Calculated properties

crystal; symmetry; theory; result
Cs4PuS4; I-42m; r²SCAN+rVV10; "conventional cell volume 706.9 Å³; number of atoms in the cell 18; volume per atom 39.27 Å³"
Ba3Sc2O6; I4/mmm; r2SCAN; conventional cell volume (Z = 2) 368.7 Å³
Al6NbPt3Ta2; Cmmm; PET-OMat-S (machine-learned potential); conventional cell volume (Z = 2) 377.8 Å³
willemite-II silicon nitride; -; GFN1-xTB (tight binding); "conventional cell volume 291.9 Å³; number of atoms in the cell 28; volume per atom 10.43 Å³"
Al3Sc2Zn; Pmm2; r2SCAN; "conventional cell volume 107.7 Å³; number of atoms in the cell 6"
Rb4ScHf2SnSbO12; P3m1; PBEsol; "conventional cell volume 294.0 Å³; number of atoms in the cell 21"
MoSi; Pnma; r2SCAN; "conventional cell volume (Z = 4) 119.9 Å³; volume per atom 14.99 Å³"
Ir4Bi4TeSe3; R3; mBEEF; "conventional cell volume (hexagonal axes) 762.6 Å³; number of formula units Z 3; volume per atom 21.18 Å³"
CaP4; P2_1/c; r2SCAN; "conventional cell volume 231.8 Å³; number of formula units Z 2"
ordered Rb0.5Na0.5PbP; P3m1; HSE06; conventional cell volume (6 atoms) 181.9 Å³
GeSi2; P-3m1; SevenNet-0 (machine-learned potential); "conventional cell volume 257.4 Å³; number of atoms in the cell 12"
IrSbYb; Pnma; r2SCAN; "conventional cell volume 252.4 Å³; number of formula units Z 4"
rock-salt cesium hydride; Fm-3m; PBE+D3(BJ); conventional cell volume (8 atoms) 252.6 Å³
mercurous tungstate; P2/c; r²SCAN+rVV10; "conventional cell volume (14 atoms) 227.9 Å³; volume per atom 16.28 Å³"
TlFeF6; R-3; r²SCAN+U; "conventional cell volume (hexagonal axes) 333.6 Å³; number of formula units Z 3"
Br4Cs2I2Np; I4/mmm; r²SCAN+U; conventional cell volume (Z = 2) 763.6 Å³
EuGe2Ni2; I4/mmm; SevenNet-l3i5 (machine-learned potential); "conventional cell volume (Z = 2) 172.3 Å³; volume per atom 17.23 Å³"
Zr2VCu3; P4/mmm; PBEsol; "conventional cell volume (6 atoms) 91.36 Å³; volume per atom 15.23 Å³"
Al2As6BGa2In; Cm; HSE06; "conventional cell volume 528.5 Å³; number of formula units Z 2"
Al2O6PbZr; R32; LDA; "conventional cell volume (hexagonal axes) 303.6 Å³; number of formula units Z 3; volume per atom 10.12 Å³"
AgGa2O6Zr; Pc; r2SCAN; "conventional cell volume 909.6 Å³; number of formula units Z 8"
Ru4Pd5; I4/mmm; SevenNet-l3i5 (machine-learned potential); "conventional cell volume (18 atoms) 267.3 Å³; volume per atom 14.85 Å³"
SrMn2Cl6; P-31m; HSE06; conventional cell volume (Z = 1) 236.0 Å³
V2W; C2/m; SevenNet-l3i5 (machine-learned potential); conventional cell volume (12 atoms) 171.6 Å³